At the r²SCAN+rVV10 level, monoclinic lithium tellurite [P2_1/c] shows a M_tot per f.u. of 0.00 μ_B.